{"compound": "hexagonal YbHg₃", "space_group": "#194", "method": "r2SCAN meta-GGA", "Yb RMS displacement per axis at 298 K [Å]": 0.133, "Hg RMS displacement per axis at 298 K [Å]": 0.140}